{"compound": "NbSi2C3", "space_group": "I-4m2", "method": "PBEsol", "unit cell volume [Å³]": 138.9, "number of formula units Z": 2, "volume per atom [Å³]": 11.58}
{"compound": "Ag5Au4", "space_group": "I4/mmm", "method": "r2SCAN", "conventional cell volume [Å³]": 312.7, "number of formula units Z": 2, "volume per atom [Å³]": 17.37}
{"compound": "Ga3N2As", "space_group": "I-4m2", "method": "PBEsol", "unit cell volume [Å³]": 174.4, "number of formula units Z": 2}
{"compound": "SrIn2S4", "space_group": "Fddd", "method": "r2SCAN", "unit cell volume (224 atoms) [Å³]": 5891}
{"compound": "W2Mo2Mn", "space_group": "P4/nmm", "method": "r2SCAN", "volume of the conventional unit cell (Z = 16) [Å³]": 1249}
{"compound": "Li2CdCl4", "space_group": "Fd-3m", "method": "PBEsol", "unit-cell volume [Å³]": 1180, "number of atoms in the cell": 56}
{"compound": "LaAu5", "space_group": "F-43m", "method": "HSE12s", "volume of the unit cell [Å³]": 491.1, "number of atoms in the cell": 24}
{"compound": "Ba2InPO6", "space_group": "P4/mmm", "method": "PBE", "volume of the unit cell (10 atoms) [Å³]": 138.0, "volume per atom [Å³]": 13.80}
{"compound": "Sc2InYN4", "space_group": "P4/mmm", "method": "PBE", "unit cell volume (Z = 1) [Å³]": 101.8}
{"compound": "cubic Li2S", "method": "MACE-MPA-0 (machine-learned potential)", "cell volume V (12 atoms) [Å³]": 188.2}
{"compound": "FeAsS", "space_group": "P21/c", "method": "PBEsol", "unit cell volume [Å³]": 166.6, "number of formula units Z": 4, "volume per atom [Å³]": 13.88}
{"compound": "NiSi2", "space_group": "I4/mmm", "method": "r2SCAN", "cell volume (Z = 2) [Å³]": 75.09}
{"compound": "Na2CeBiS4", "space_group": "P2/m", "method": "r2SCAN", "volume of the unit cell (8 atoms) [Å³]": 195.2, "volume per atom [Å³]": 24.40}
{"compound": "CuCdScO3", "space_group": "P3m1", "method": "MACE-MPA-0 (machine-learned potential)", "unit cell volume (Z = 1) [Å³]": 75.33, "volume per atom [Å³]": 12.56}
{"compound": "Li2LaBiTe4", "space_group": "P2/m", "method": "r2SCAN", "volume of the unit cell [Å³]": 248.2, "number of atoms in the cell": 8}
{"compound": "La3Au8Al3", "space_group": "C2/m", "method": "r2SCAN", "unit-cell volume (Z = 2) [Å³]": 593.0}
{"compound": "TmIn3", "space_group": "Pm-3m", "method": "r2SCAN", "volume of the unit cell (Z = 1) [Å³]": 98.10}
{"compound": "cubic ZnIn2S4", "space_group": "Fd-3m", "method": "PBE", "cell volume (56 atoms) [Å³]": 1234}
{"compound": "TiReSSe3", "space_group": "P3m1", "method": "r²SCAN+rVV10", "volume of the unit cell [Å³]": 123.5, "number of atoms in the cell": 6, "volume per atom [Å³]": 20.58}
{"compound": "BaHf3P4", "space_group": "R-3m", "method": "PBE", "conventional cell volume (hexagonal axes) [Å³]": 501.8, "number of atoms in the cell": 24}
{"compound": "CsGeSb", "space_group": "P63mc", "method": "PBEsol+D3(BJ)", "unit cell volume (Z = 2) [Å³]": 200.9}
{"compound": "Ni2SSe3", "space_group": "C2/m", "method": "rev-vdW-DF2", "unit cell volume [Å³]": 413.5, "number of formula units Z": 4}
{"compound": "Ga4NAs3", "space_group": "I-42m", "method": "GFN1-xTB (tight binding)", "volume of the unit cell (Z = 2) [Å³]": 329.7, "volume per atom [Å³]": 20.60}
{"compound": "Y2Mn3Ru3Al2B2", "space_group": "Cm", "method": "r2SCAN", "cell volume V (24 atoms) [Å³]": 366.7}